Calculated properties

monoclinic Cr2NbO8W (space group Cm, #8) was studied in DFT-r2SCAN, where its cell volume (24 atoms) equals 296.2 Å³. hexagonal LuV2 (space group P6/mmm, #191) was studied in SevenNet-l3i5 (machine-learned potential), where its cell volume (3 atoms) equals 55.28 Å³ and its volume per atom equals 18.43 Å³. Within BEEF-vdW, orthorhombic CoSe2 (space group Pnnm) is found to have a unit-cell volume of 105.9 Å³ and a number of atoms in the cell of 6. Within MACE-MPA-0 (machine-learned potential), monoclinic Ge4S3Sn2Te3 (space group Pm, #6) (remark: doubtful: it relaxed to a cell whose proportions differ from the given one's by over 8%) is found to have a unit-cell volume of 335.1 Å³ and a number of formula units Z of 1. monoclinic IrPSb (space group P21/c, #14) was studied in DFT-r2SCAN, where its conventional cell volume equals 223.9 Å³ and its number of atoms in the cell equals 12. triclinic AuPtSr4 (space group P-1, #2) was studied in GAM, where its unit cell volume (6 atoms) equals 250.5 Å³. tetragonal Fe2HfO6Sr (space group P4/mmm, #123) was studied in MACE-MPA-0 (machine-learned potential), where its cell volume V equals 115.4 Å³ and its number of formula units Z equals 1. Within optB86b-vdW, AgNbO2F2 (space group Pc) is found to have a unit-cell volume (12 atoms) of 170.6 Å³. n = 3 Ruddlesden–Popper O10Sr4Ti3 was studied in DFT-r2SCAN, where its unit cell volume equals 431.3 Å³ and its number of formula units Z equals 2. cubic cadmium polonide (space group F-43m, #216) was studied in DFT-HSE06, where its cell volume V equals 308.3 Å³ and its number of formula units Z equals 4. Ag3In (space group Pmm2) was studied in DFT-r2SCAN, where its unit cell volume (Z = 1) equals 73.86 Å³ and its volume per atom equals 18.47 Å³. orthorhombic HfPbSe3 (space group Amm2, #38) was studied in DFT-r2SCAN, where its volume of the conventional unit cell equals 289.4 Å³, its number of atoms in the cell equals 10 and its volume per atom equals 28.94 Å³. Within HISS, Sr2PtZn3Ga4 (space group P-4m2) is found to have a volume of the conventional unit cell of 203.3 Å³, a number of atoms in the cell of 10 and a volume per atom of 20.33 Å³. Within HSE06+D3, LuTaS4 (space group P2/m) is found to have a cell volume (6 atoms) of 137.6 Å³. cubic FPoTl3 (space group Pm-3m, #221) was studied in PET-MAD-S 1.6 (machine-learned potential), where its unit cell volume equals 153.7 Å³ and its number of atoms in the cell equals 5. rhombohedral ordered Sn0.875Ge1.125O3 (space group R3, #146) was studied in DFT-r2SCAN, where its cell volume V (hexagonal axes) equals 1830 Å³, its number of atoms in the cell equals 120 and its volume per atom equals 15.25 Å³.